Simulation summary

Formula, Symmetry, System, Functional, Remark, Result, experiment
Sc₄Mg₃Co, #123, -, r2SCAN, -, avg. Bader charge (Sc) 0.99 e; avg. Bader charge (Mg) -0.48 e; avg. Bader charge (Co) -2.54 e, -
GdTa₇O₁₉, #188, -, r2SCAN, -, opposite-spin valence band edge below the VBM 0.00 eV; energy of the other spin channel's band edge above the conduction band minimum 0.03 eV, -
"YTaO₄(111̄) [P2/c] with a CdSe(101̄0) [P6₃mc] overlayer, coincidence cell 2", -, -, r²SCAN+rVV10, -, work of separation per unit area 0.503 J m-2; shortest nearest-neighbour distance across the interface 2.26 Å; dipole-induced potential shift at the interface 0.227 eV, -
CaMgAmNbO₆, #7, -, r2SCAN, -, mean atoms-in-molecules (AIM) basin volume for Ca 11.6 Å³; mean atoms-in-molecules (AIM) basin volume for Mg 4.5 Å³; mean atoms-in-molecules (AIM) basin volume for Am 16.9 Å³; mean atoms-in-molecules (AIM) basin volume for Nb 8.7 Å³; mean atoms-in-molecules (AIM) basin volume for O 13.2 Å³, -
Sn3Si5, I-42m, -, r2SCAN, -, lowest ω_opt(Γ) (< 0 if imaginary) 81.69 1/cm, -
La₈Co₂N, #12, -, r2SCAN, -, resistivity–mean free path product along the worst axis 39.1 ×10⁻¹⁶ Ω m²; current spin polarisation P 11 %, -
oxygen interstitial at the NiSi(010)/Si(001) interface, -, 1.69 × 10¹⁴ atoms per square centimeter, r2SCAN, another sort of site lies lower; an idealized interface; this method failed its lab check, n-type Schottky barrier height 0.48 eV; hole barrier height 0.30 eV, -
CaTiSiO5, C2/c, -, SCAN, -, compression modulus 135 GPa, "bulk modulus 131.4 GPa (titanite A2/a, isothermal, high-pressure A2/a phase, fit to data above 3.6 GPa, K' fixed at 4, high-pressure X-ray diffraction)"